Computed values

* Mn2PdO6 in C2/m, at 300 kelvin: r2SCAN+U+rVV10 median velocity of phonons carrying heat along the best-conducting direction 3.8 km/s, median phonon scattering time for heat-carrying modes in the direction of best heat conduction 21 ps
* α-AgF2, at 300 kelvin: r²SCAN median speed of heat-carrying phonons along the lowest-κ direction 1.2 km/s, median τ of heat-carrying phonons along the direction of lowest κ 5.0 ps
* NbOF3 in Cmcm, at 300 K: r2SCAN+rVV10 median velocity of phonons carrying heat along the best-conducting direction 3.5 km/s, median phonon scattering time for heat-carrying modes in the direction of best heat conduction 1.3 ps
* KFe2Se3 in Cmcm, at 300 kelvin: r²SCAN median velocity of phonons carrying heat along the best-conducting direction 1.1 km/s, median phonon scattering time for heat-carrying modes in the direction of best heat conduction 1.9 ps
* InS in R-3m, at 600 kelvin: r2SCAN+rVV10 median speed of heat-carrying phonons along the lowest-κ direction 1.1 km/s, median τ of heat-carrying phonons along the direction of lowest κ 42 ps
* Cd2GeP4 in Pnma, at 600 K: r²SCAN median speed of heat-carrying phonons along the lowest-κ direction 1.6 km/s, median τ of heat-carrying phonons along the direction of lowest κ 28 ps